| crystal | space group | theory | result |
|---|---|---|---|
| ScGa2AlN4 | Pmm2 | PBEsol | speed of sound (longitudinal, polycrystalline) 7.659 km s⁻¹; vt (polycrystal) 3.992 km s⁻¹; Debye temperature (elastic) 583.9 K |
| BeGa2GeN4 | Pmn21 | r2SCAN | κ_lat along the a axis at 300 K from the phonon Boltzmann equation in r2SCAN 62.58 W/m·K; b-axis κl at T = 300 K obtained by solving the BTE with the r²SCAN functional 67.53 W/m·K; lattice thermal conductivity along the c axis at 300 K (BTE, r2SCAN) 67.48 W/m·K; κ-weighted median phonon MFP (r2SCAN, BTE, 300 K) 252.8 nm; lattice contribution to the thermal conductivity at 300 K (directional average, single isotope per element, r2SCAN + BTE) 74.18 W/m·K; r2SCAN BTE 4ph share of heat-carrying phonon scattering at T = 300 K 2.0 % |